monoclinic FeSbTe (P2/m, #10) was studied in r²SCAN, where its net moment m per formula unit equals 0.19 μ_B.
monoclinic Al3O6V (Cm, #8) was studied in r²SCAN (remark: another spin order may be lower), where its net moment m per formula unit equals 2.0 μ_B.
Within r²SCAN, tetragonal AgBSe2 (I-42d, #122) is found to have a net moment m per formula unit of 0.00 μ_B.
monoclinic AgCaSe2 (Cm, #8) was studied in r²SCAN, where its net moment m per formula unit equals 0.00 μ_B.